According to r2SCAN, hexagonal HfNiAl in P-62m has a bare Drude plasma energy of 3.06 eV, a minimum Drude plasma frequency over polarization directions of 1.04 eV, a lowest plasmon energy ħω_pl of 17.04 eV, an α<sub>s</sub> (opaque sample) of 43 %, a luminous transmittance T<sub>lum</sub> for a 10 nm thin film of 16 % and an energy width ΔE of the hyperbolic window of 0.38 eV.
According to r2SCAN, BaMgAu2Ga in I-4m2 has a bare Drude plasma energy of 4.63 eV, a minimum Drude plasma frequency over polarization directions of 3.38 eV, a lowest plasmon energy ħω_pl of 9.61 eV, a plasmonic quality factor −ε<sub>1</sub>/ε<sub>2</sub> at 633 nm of 0.99, an α<sub>s</sub> (opaque sample) of 33 % and a luminous transmittance T<sub>lum</sub> for a 10 nm thin film of 37 %.
According to r2SCAN, trigonal BaMgPt<sub>2</sub>Si<sub>2</sub> in P-3m1 has a bare Drude plasma energy of 5.28 eV, a minimum Drude plasma frequency over polarization directions of 1.11 eV, a lowest plasmon energy ħω_pl of 12.89 eV, a plasmonic quality factor −ε<sub>1</sub>/ε<sub>2</sub> at 633 nm of 0.28 and an α<sub>s</sub> (opaque sample) of 42 %.
At the r2SCAN level, hexagonal Sr<sub>2</sub>FeGa<sub>3</sub> in P6<sub>3</sub>/mmc shows a bare Drude plasma energy of 2.22 eV, a minimum Drude plasma frequency over polarization directions of 1.82 eV, a lowest plasmon energy ħω_pl of 12.50 eV, a plasmonic quality factor −ε<sub>1</sub>/ε<sub>2</sub> at 633 nm of 0.47, an α<sub>s</sub> (opaque sample) of 41 % and a luminous transmittance T<sub>lum</sub> for a 10 nm thin film of 34 %.
According to r2SCAN, tetragonal Ti<sub>2</sub>VNi in P4/mmm has a bare Drude plasma energy of 2.99 eV, a minimum Drude plasma frequency over polarization directions of 2.76 eV, a lowest plasmon energy ħω_pl of 15.61 eV, a plasmonic quality factor −ε<sub>1</sub>/ε<sub>2</sub> at 633 nm of 0.19, an α<sub>s</sub> (opaque sample) of 40 % and a luminous transmittance T<sub>lum</sub> for a 10 nm thin film of 27 %.
According to r2SCAN, orthorhombic La<sub>3</sub>Cu<sub>3</sub>Ga<sub>8</sub> in Immm has a bare Drude plasma energy of 2.60 eV, a minimum Drude plasma frequency over polarization directions of 2.24 eV, a lowest plasmon energy ħω_pl of 13.68 eV, a plasmonic quality factor −ε<sub>1</sub>/ε<sub>2</sub> at 633 nm of 0.04, an α<sub>s</sub> (opaque sample) of 39 % and a luminous transmittance T<sub>lum</sub> for a 10 nm thin film of 15 %.
According to r2SCAN, monoclinic Y<sub>4</sub>GaTeS<sub>2</sub> in P2/m has a bare Drude plasma energy of 3.37 eV, a minimum Drude plasma frequency over polarization directions of 2.75 eV, a lowest plasmon energy ħω_pl of 16.45 eV, an α<sub>s</sub> (opaque sample) of 55 %, a luminous transmittance T<sub>lum</sub> for a 10 nm thin film of 47 % and an energy width ΔE of the hyperbolic window of 0.00 eV.
At the r2SCAN level, half-Heusler MgNiBi shows a bare Drude plasma energy of 5.67 eV, a lowest plasmon energy ħω_pl of 1.95 eV, a width of the transparent window on the high-energy side of the plasmon of 0.00 eV, an α<sub>s</sub> (opaque sample) of 46 %, a luminous transmittance T<sub>lum</sub> for a 10 nm thin film of 57 % and an average interband ε₂ between 800 and 2500 nm of 12.